Computed values

According to r2SCAN+rVV10, Ti<sub>5</sub>Cu<sub>4</sub>Pt intermetallic [No. 123] (remark: another spin order may be lower) has a total spin moment of 4.16 μB per formula unit.
At the DFT (r2SCAN) level, Pb<sub>2</sub>HgNpO<sub>6</sub> (lead mercury neptunium oxide) [No. 146] shows a total magnetic moment per formula unit of 0.00 μB.
According to DFT (r2SCAN), Mn<sub>3</sub>AlH (manganese aluminum hydride) [No. 99] has a magnetic moment per formula unit of 0.00 μB.
At the DFT (r2SCAN) level, CsPbSn [C2] shows a total magnetic moment per formula unit of 0.00 μB.
At the DFT (r2SCAN) level, RbLaO<sub>2</sub> (rubidium lanthanum oxide) [No. 166] shows a total spin moment of 0.00 μB/formula unit.
According to PBE+U, Rb2Ni3PbF12 [R-3m] (remark: another spin order may be lower) has a total magnetic moment per formula unit of 2.00 μB.
At the hybrid DFT (HSE06) level, CaBi4O9 [P2/c] shows a net moment per formula unit of 0.00 μB.
According to r2SCAN+rVV10, LuMgCrS<sub>4</sub> (lutetium magnesium chromium sulfide) [No. 74] has a net moment of 0.00 μB/formula unit.